According to PBEsol, LuVO4 in P2/c has a conventional cell volume (Z = 2) of 129.5 Å³ and a volume per atom of 10.79 Å³.

According to r²SCAN, Li2Ti2CO2 in R-3m has a unit cell volume (hexagonal axes, Z = 3) of 189.6 Å³.

At the PBE+D3 level, bcc Sr shows a unit-cell volume (2 atoms) of 105.8 Å³.

At the rigid-ion Morse (force field) level, Mg2O6SiZr in R3 shows a unit cell volume (hexagonal axes) of 315.8 Å³ and a number of formula units Z of 3.

According to r²SCAN+rVV10, Mg3Sb8Zn in C222 has a cell volume V of 715.9 Å³ and a number of formula units Z of 2.

At the PBE+D3(BJ) level, TaWMo2Se8 in P-6m2 shows a conventional cell volume of 242.1 Å³ and a number of atoms in the cell of 12.

According to PBEsol, GaMgZn in C2/m has a conventional cell volume of 208.4 Å³, a number of atoms in the cell of 12 and a volume per atom of 17.36 Å³.

At the MACE-MPA-0 (machine-learned potential) level, Mn2Ni5Sb in I4/mmm shows a volume of the unit cell of 199.4 Å³ and a number of atoms in the cell of 16.

At the r²SCAN level, EuO7Rb3Si2 in P6_3/mmc shows a cell volume V (26 atoms) of 433.4 Å³.

At the PET-MAD-S 1.6 (machine-learned potential) level, NbW in Cmmm shows a cell volume (Z = 2) of 67.69 Å³ and a volume per atom of 16.92 Å³.

At the r²SCAN level, AgGaSr in P6_3/mmc shows a conventional cell volume (Z = 2) of 155.3 Å³.

According to PBEsol, ordered Cs0.5K0.5O in C2/c has a volume of the unit cell of 354.2 Å³ and a number of atoms in the cell of 16.

According to r²SCAN+U+rVV10, Cl4CsMn in Cmcm has a unit cell volume (Z = 4) of 711.8 Å³.

At the PBEsol level, Ca2ScPd3 in P4/mmm shows a unit cell volume (Z = 1) of 118.2 Å³ and a volume per atom of 19.70 Å³.

At the r²SCAN level, Ge3Li7Zn5 in P-43m shows a unit cell volume of 221.7 Å³, a number of formula units Z of 1 and a volume per atom of 14.78 Å³.

At the LDA level, Ga3GeH3Si2Sr3 in R3 shows a cell volume (hexagonal axes, Z = 3) of 632.1 Å³.

At the HISS level, defect chalcopyrite CoGa2S4 shows a cell volume of 292.5 Å³ and a number of formula units Z of 2.

According to PET-OMat-S (machine-learned potential), Si in C2/m has a cell volume (16 atoms) of 339.8 Å³.

According to PBE+U, CoNi5O8 in F-43m has a conventional cell volume of 564.5 Å³ and a number of atoms in the cell of 56.

According to PET-OMat-S (machine-learned potential), ordered Y3Sc0.5In0.5N4 in C2/m has a unit-cell volume (32 atoms) of 451.5 Å³ and a volume per atom of 14.11 Å³.

At the r²SCAN level, CaClLiSe in R3m shows a cell volume (hexagonal axes) of 359.6 Å³ and a number of atoms in the cell of 12.

At the HSE06 level, NiAs-type BiRh shows a volume of the conventional unit cell (Z = 2) of 82.32 Å³.

According to MACE-MPA-0 (machine-learned potential), NpTe in Pm-3m has a unit cell volume (2 atoms) of 52.94 Å³.

According to r²SCAN, OTi3 in R-3c has a unit cell volume (hexagonal axes, 24 atoms) of 326.2 Å³.

At the r²SCAN level, BLuO3 in Cmcm shows a cell volume V (60 atoms) of 627.0 Å³ and a volume per atom of 10.45 Å³.

According to PET-OMat-S (machine-learned potential), CNb3Sn in Cmcm has a volume of the unit cell (20 atoms) of 330.2 Å³ and a volume per atom of 16.51 Å³.

According to PET-MAD-S 1.6 (machine-learned potential), PdSi4TiZr2 in Pm has a unit-cell volume of 132.3 Å³, a number of formula units Z of 1 and a volume per atom of 16.54 Å³.

According to r²SCAN, CoPdSb4 in P2_1/c has a unit cell volume (Z = 2) of 259.2 Å³ and a volume per atom of 21.60 Å³.

At the PBE+D3(BJ) level, S4TiV in P-3m1 shows a unit cell volume (Z = 1) of 101.7 Å³.

At the spline MEAM (force field) level, α-Ti in P63/mmc shows a volume of the unit cell (2 atoms) of 34.79 Å³ and a volume per atom of 17.40 Å³.

At the r²SCAN level, SeY2Zn in Cmcm shows a volume of the unit cell of 381.4 Å³ and a number of formula units Z of 4.

According to HSE06, Be2SnGeP4 in I-4 has a volume of the unit cell of 296.5 Å³ and a number of formula units Z of 2.